When Co(110) (Fm-3m) on a TiS3(001) (P21/m) substrate is calculated with r2SCAN+rVV10, the shortest distance across is 2.26 Å and the interface dipole is -0.37 eV. We ran r2SCAN+rVV10 on PdAs2(110) (Pa-3) on a MgGeO3(010) (C2/c) substrate and found that its shortest distance across is 2.03 Å and its interface dipole is 0.68 eV.